{"compound": "Sb4AsPS4", "space_group": "Cm, #8", "method": "PET-OMAD-S (machine-learned potential)", "volume of the conventional unit cell [Å³]": 457.2, "number of atoms in the cell": 20}
{"compound": "Ti2SnSb3", "space_group": "Fmm2", "method": "r²SCAN", "volume of the conventional unit cell [Å³]": 520.8, "number of formula units Z": 4, "volume per atom [Å³]": 21.70}
{"compound": "Fr3HBrCl", "space_group": "C2/m, #12", "method": "AM05", "unit-cell volume (Z = 4) [Å³]": 1073}
{"compound": "chalcopyrite zinc germanium diphosphide", "space_group": "I-42d, #122", "method": "PET-OMat-S (machine-learned potential)", "cell volume (Z = 4) [Å³]": 327.7}
{"compound": "YAgTe2", "space_group": "P-421m, #113", "method": "r2SCAN+rVV10", "volume of the unit cell [Å³]": 235.0, "number of atoms in the cell": 8}
{"compound": "Zr2TiNb3", "space_group": "P-6m2, #187", "method": "GGA-PBEsol", "unit cell volume (6 atoms) [Å³]": 112.5}
{"compound": "TaNb2C3", "space_group": "P-3m1, #164", "method": "GGA-PBEsol", "unit cell volume (6 atoms) [Å³]": 65.95}
{"compound": "Na8Fe2O7", "space_group": "R-3", "method": "r²SCAN", "unit cell volume (hexagonal axes) [Å³]": 841.5, "number of atoms in the cell": 51}
{"compound": "MgSn(BO3)2", "space_group": "R-3, #148", "method": "r²SCAN", "unit cell volume (hexagonal axes) [Å³]": 287.7, "number of formula units Z": 3}
{"compound": "Ba2Ni2PdO5", "space_group": "I-4m2, #119", "method": "r²SCAN", "cell volume V [Å³]": 312.6, "number of atoms in the cell": 20}
{"compound": "Cr2Co3Ir3", "space_group": "P-6m2", "method": "r²SCAN", "unit cell volume [Å³]": 102.4, "number of atoms in the cell": 8}
{"compound": "φ-AgIn2", "space_group": "I4/mcm", "method": "r²SCAN", "unit-cell volume [Å³]": 269.0, "number of formula units Z": 4}
{"compound": "Sr2NiFeO6", "space_group": "Fm-3m, #225", "method": "r2SCAN+U", "cell volume V [Å³]": 448.4, "number of atoms in the cell": 40}
{"compound": "MgMn3Se3Te", "space_group": "P3m1, #156", "method": "MACE-MPA-0 (machine-learned potential)", "remark": "not the ground state", "cell volume (Z = 1) [Å³]": 225.1}
{"compound": "KHg2AlS4", "space_group": "I222", "method": "mBEEF", "unit cell volume (Z = 2) [Å³]": 442.5, "volume per atom [Å³]": 27.66}
{"compound": "LuZrGe4", "space_group": "Amm2, #38", "method": "r²SCAN", "cell volume V (12 atoms) [Å³]": 228.7}
{"compound": "InCrF6", "space_group": "Imma, #74", "method": "r2SCAN+U", "unit-cell volume [Å³]": 603.2, "number of formula units Z": 4}
{"compound": "CuNi6O8", "space_group": "Fm-3m, #225", "method": "r²SCAN", "unit cell volume [Å³]": 562.2, "number of atoms in the cell": 60}
{"compound": "Li8HfO6", "space_group": "R-3, #148", "method": "PBE+U", "unit cell volume (hexagonal axes) [Å³]": 413.6, "number of formula units Z": 3}
{"compound": "Pd2HgH2", "space_group": "I4/mmm, #139", "method": "GGA-PBEsol", "unit-cell volume (10 atoms) [Å³]": 110.0, "volume per atom [Å³]": 11.00}
{"compound": "C15H9BrClN2O3Re", "space_group": "P-1, #2", "method": "r2SCAN+rVV10", "cell volume V [Å³]": 770.6, "number of atoms in the cell": 64}
{"compound": "PbBrCl (lead bromide chloride)", "space_group": "P21/m, #11", "method": "r²SCAN", "conventional cell volume (Z = 2) [Å³]": 189.9}
{"compound": "CaGdIr2H4", "space_group": "Amm2, #38", "method": "r²SCAN", "cell volume [Å³]": 203.0, "number of formula units Z": 2}
{"compound": "sillenite-type Bi12GeO20", "method": "r²SCAN", "conventional cell volume [Å³]": 1060, "number of atoms in the cell": 66}
{"compound": "half-Heusler ZrCoAs", "method": "LDA", "conventional cell volume [Å³]": 187.1, "number of formula units Z": 4}
{"compound": "beta-gallium monoselenide", "space_group": "P63/mmc, #194", "method": "LDA", "volume of the conventional unit cell (Z = 4) [Å³]": 193.0}
{"compound": "Cs2PdH4", "space_group": "P42/mnm", "method": "GGA-PBEsol", "conventional cell volume (14 atoms) [Å³]": 327.0}
{"compound": "double perovskite caesium sodium bismuth chloride", "method": "r²SCAN", "unit cell volume [Å³]": 1287, "number of formula units Z": 4}
{"compound": "YCuTeSe", "space_group": "P21/c, #14", "method": "r2SCAN+rVV10", "cell volume V (Z = 4) [Å³]": 364.2}
{"compound": "IrNiCu2Ag3", "space_group": "Cm, #8", "method": "HSE", "unit cell volume (Z = 2) [Å³]": 202.1}
{"compound": "antifluorite distrontium silicide", "method": "r2SCAN+rVV10", "unit cell volume (12 atoms) [Å³]": 439.1}
{"compound": "Hf3Pt2Au", "space_group": "P4/mmm, #123", "method": "OFR2", "conventional cell volume (Z = 1) [Å³]": 109.0}